Formula  Space group  Case  Method  Remark  Result
pyroxene-type GaBiO3  -  n-type carriers  HSE06 + SOC  -  highest power factor over relaxation time (300 K) 2.5 ×10¹⁰ W/(m K² s); highest power factor over relaxation time (600 K) 6.9 ×10¹⁰ W/(m K² s); highest power factor over relaxation time (900 K) 12 ×10¹⁰ W/(m K² s)
orthorhombic FeSr2O3H  Immm  -  hybrid DFT (HSE06)  -  net magnetic moment 0.71 μB per atom
Ba13Sn8Si6As22  I-42m  Ba on Sn's site, in the growth that favours it most  r2SCAN+rVV10 with HSE06 band edges  -  formation energy with Fermi level in mid gap 0.93 eV
triclinic Te2O3F2  P-1  F self-interstitial (F_i)  r2SCAN+rVV10 with HSE06 band edges  -  transition level above valence band (+1/-1) 2.02 eV; transition level below conduction band (+1/-1) 2.64 eV
hexagonal Nb4C2SbP  P-6m2  -  DFT (r2SCAN)  -  elastic constant (C11) 325 GPa; elastic constant (C12) 118 GPa; elastic constant (C13) 150 GPa; elastic constant (C33) 342 GPa; elastic constant (C44) 129 GPa
cubic Cr2AlSe4(1 1 0) surface  Fd-3m  Se termination above Cr  DFT (r2SCAN)  -  work function 5.01 eV
MgZnO2  P-4m2  at 3 GPa  DFT (PBEsol)  -  lowest optical phonon at the zone centre (negative if imaginary) 179.4 cm⁻¹; mean lattice thermal conductivity at 300 K 42.30 W/(m K); lattice thermal conductivity across the c axis at 300 K 46.31 W/(m K); lattice thermal conductivity along the c axis at 300 K 34.27 W/(m K); mean lattice thermal conductivity at 300 K with a single isotope of each element 46.38 W/(m K)
orthorhombic ZnMgCs2P2  Ibam  -  r2SCAN + SOC  -  valence spin splitting 0.00 meV; valence spin splitting coefficient α 0.00 eV Å; conduction spin splitting 0.00 meV; conduction spin splitting coefficient α 0.00 eV Å
monoclinic AmRbCl6  C2/m  -  hybrid DFT (HSE06)  -  calculated band gap 1.29 eV
Ni2As  P4/nmm  -  PET-OMat-S (machine-learned potential)  -  lowest optical phonon at the zone centre (negative if imaginary) 66.98 cm⁻¹
tetragonal In4Ir5Fe  P4/mmm  -  DFT (r2SCAN)  -  states at the Fermi level per eV per atom of its element (Fe 3d) 0.47; states at the Fermi level per eV per atom of its element (Ir 5d) 0.45; states at the Fermi level per eV per atom of its element (In 5s) 0.019; states at the Fermi level per eV per atom of its element (In 5p) 0.12
monoclinic GaAl2InAs2Sb2  Pm  (010) in-plane biaxial strain of -1.5%  r2SCAN+D4  -  calculated band gap 0.45 eV
tetragonal Sn2Ba3  P4_32_12  -  DFT (r2SCAN)  -  energy above hull 0.0 meV/atom; cohesive energy 3.33 eV/atom; density 5.36 g/cm³; formation energy with spin-orbit coupling -0.805 eV/atom
wurtzite GaN  P63mc  P on N's site next to a vacancy of Ga  hybrid DFT (HSE06)  P_N–v_Ga(0) can rearrange into a lower defect; P_N–v_Ga can rearrange into a lower defect  binding energy (positive if they attract) (Fermi level at the valence band's top) 1.42 eV; binding energy (positive if they attract) (between neutral defects) 2.31 eV
hexagonal AlCo2La  P6_3/mmc  -  r2SCAN + SOC  -  magnetic anisotropy constant -1.16 MJ/m³; magnetic anisotropy energy -0.29 meV per magnetic atom; spin magnetisation 0.45 T
monoclinic ZnRuLa2  P2_1/m  -  DFT (r2SCAN)  -  reflectance (450 nm) 60 %; reflectance (550 nm) 59 %; reflectance (633 nm) 58 %; reflectance (650 nm) 58 %
tetragonal CrTiHf2N4  I-4m2  -  SevenNet-0 (machine-learned potential)  -  elastic constant C44 74.11 GPa; Poisson's ratio (Hill average) 0.340; longitudinal speed of sound in a polycrystal 6.447 km/s; transverse speed of sound in a polycrystal 3.175 km/s; elastic Debye temperature 483.5 K
monoclinic cobalt diarsenide  -  300 K  DFT (r2SCAN)  -  cubic forces at classical thermal displacements percent of harmonic 13; four phonon percent of heat carrying phonons scattering 5; tunnelling percent of conductivity 1
tetragonal VMg30YO32  P4/mmm  -  r2SCAN+U  -  formation energy -2.97 eV per atom
amorphous Al76Hf15Si9 oxide  -  -  r2SCAN+rVV10  a learned potential made the glass  density 4.302 g/cm³; Young's modulus 150.406 GPa; mean coordination of the cations 4.832; mean bond length 1.860 Å; formation energy -3.267 eV/atom
Li2ZnGeBr6  P1  -  r2SCAN+rVV10 shifted to the HSE06 gap  -  onset of direct absorption at 1 per μm 4.19 eV; calculated onset above band gap 0.21 eV; onset of direct absorption at 10 per μm 4.26 eV; direct absorption at 589 nm 0.00 per μm; efficiency of an ideal solar cell 0.5 μm thick by direct absorption 0.0 %
K2NiF4-type cesium tetrachlorocadmate  I4/mmm  -  r2SCAN+rVV10  -  mean electron effective mass 0.52 electron masses
trigonal Cd4Sn2SeTe5  P3m1  -  DFT (r2SCAN)  -  lowest optical phonon at the zone centre (negative if imaginary) 21.50 cm⁻¹
cubic Be3HgTe4  P-43m  -  DFT (r2SCAN)  -  net magnetic moment 0.00 μB per atom